{"formula": "strontium aluminum tantalate", "sg": "Fm-3m", "case": "keeping the Ba2AlTaO6 lattice", "xc": "r2SCAN+D3(BJ)", "lowest Γ-point phonon frequency excluding acoustic modes (imaginary reported as negative) [cm-1]": 68.14, "average high-frequency dielectric constant": 4.007, "long-wavelength refractive index n∞ averaged over polarisation directions": 2.002, "signed birefringence (nε − nω)": 0.000}
{"formula": "UZnSbO6", "sg": "P-31c", "xc": "r2SCAN+U", "ΔEf [eV per atom]": -2.38}